Simulation summary

Compound & Symmetry & Method & Result \\
\hline
Pb$_{2}$ZrTiO$_{6}$ & Cm, No. 8 & r²SCAN & single-crystal elastic constant C46 9.8 GPa \\
inverse spinel NiGa$_{2}$O$_{4}$ & Imma, No. 74 & r2SCAN+U & single-crystal elastic constant C44 121 GPa; single-crystal elastic constant C55 112 GPa; single-crystal elastic constant C66 67.2 GPa \\
Ca3Si2O6(OH)2·2H2O & Cc & r²SCAN & single-crystal elastic constant C46 -5.3 GPa \\
SrTa$_{2}$S$_{6}$ & C2/m, No. 12 & r2SCAN+rVV10 & single-crystal elastic constant C11 75.2 GPa; single-crystal elastic constant C12 40.2 GPa; single-crystal elastic constant C13 33.5 GPa; single-crystal elastic constant C22 110 GPa; single-crystal elastic constant C23 24.4 GPa; single-crystal elastic constant C33 60.2 GPa \\